First-principles data

At the the bands' velocities (r2SCAN, with PBEsol's spin-orbit correction) level, Sc2SbSe [Pmmn, orthorhombic] shows a plasma energy in r2SCAN of 3.29 eV. At the the bands' velocities (r2SCAN, with PBEsol's spin-orbit correction) level, Os8Hf7Sc [P4/mmm, tetragonal] shows a plasma energy in r2SCAN of 4.05 eV.